| Crystal | Symmetry | Theory | Result |
|---|---|---|---|
| HfMnNiAl5 | I4mm | r²SCAN | hull distance 60 meV/atom; cohesive energy E_c 4.46 eV/atom; density of states at the Fermi energy 0.56 per eV per atom; bare linear specific-heat coefficient γ_b 10.64 mJ/(mol K²); ρ_calc 5.98 g/cm³; formation energy with SOC -0.430 eV/atom |
| InAuSb2 | #10 | r2SCAN+rVV10 | hull distance 86 meV/atom; cohesive energy E_c 3.07 eV/atom; density of states at the Fermi energy 0.46 per eV per atom; bare linear specific-heat coefficient γ_b 4.28 mJ/(mol K²); ρ_calc 8.87 g/cm³; formation energy with SOC -0.059 eV/atom |
| CrPt5 | Cmmm | r²SCAN | hull distance 0.0 meV/atom; cohesive energy E_c 5.55 eV/atom; density of states at the Fermi energy 1.22 per eV per atom; bare linear specific-heat coefficient γ_b 17.22 mJ/(mol K²); ρ_calc 18.98 g/cm³; formation energy with SOC -0.226 eV/atom |
| Bi3MgBa2 | #62 | r2SCAN+rVV10 | hull distance 52 meV/atom; cohesive energy E_c 3.18 eV/atom; density of states at the Fermi energy 0.34 per eV per atom; bare linear specific-heat coefficient γ_b 4.86 mJ/(mol K²); ρ_calc 7.00 g/cm³; formation energy with SOC -0.868 eV/atom |
| AlPt2Si | #99 | r²SCAN | hull distance 102 meV/atom; cohesive energy E_c 5.72 eV/atom; density of states at the Fermi energy 0.31 per eV per atom; bare linear specific-heat coefficient γ_b 2.96 mJ/(mol K²); ρ_calc 12.54 g/cm³; formation energy with SOC -0.777 eV/atom |
| Sc5Ge2Bi2 | #64 | r²SCAN | hull distance 0.0 meV/atom; cohesive energy E_c 4.51 eV/atom; density of states at the Fermi energy 0.67 per eV per atom; bare linear specific-heat coefficient γ_b 14.31 mJ/(mol K²); ρ_calc 6.38 g/cm³; formation energy with SOC -0.885 eV/atom |
| Ca2Co2As2N | C2/m | r²SCAN | hull distance 9 meV/atom; cohesive energy E_c 4.22 eV/atom; density of states at the Fermi energy 0.38 per eV per atom; bare linear specific-heat coefficient γ_b 6.23 mJ/(mol K²); ρ_calc 5.09 g/cm³ |
| Ag3SiSe4 | Pmn21 | r2SCAN+rVV10 | hull distance 43 meV/atom; cohesive energy E_c 3.38 eV/atom; density of states at the Fermi energy 0.58 per eV per atom; bare linear specific-heat coefficient γ_b 10.88 mJ/(mol K²); ρ_calc 5.84 g/cm³ |
| GaZn5Hf6 | #71 | r²SCAN | hull distance 52 meV/atom; cohesive energy E_c 4.29 eV/atom; density of states at the Fermi energy 0.41 per eV per atom; bare linear specific-heat coefficient γ_b 11.5 mJ/(mol K²); ρ_calc 11.46 g/cm³; formation energy with SOC -0.261 eV/atom |
| PdNiCuO4 | #74 | r2SCAN+U | hull distance 18 meV/atom; density of states at the Fermi energy 0.35 per eV per atom; bare linear specific-heat coefficient γ_b 5.81 mJ/(mol K²); ρ_calc 6.56 g/cm³ |
| Al12MoMg16 | #160 | r²SCAN | hull distance 77 meV/atom; cohesive energy E_c 2.61 eV/atom; density of states at the Fermi energy 0.35 per eV per atom; bare linear specific-heat coefficient γ_b 24.1 mJ/(mol K²); ρ_calc 2.41 g/cm³ |
| ZrPdGe | P21/m | r²SCAN | hull distance 0.0 meV/atom; cohesive energy E_c 5.50 eV/atom; density of states at the Fermi energy 0.26 per eV per atom; bare linear specific-heat coefficient γ_b 1.83 mJ/(mol K²); ρ_calc 8.73 g/cm³ |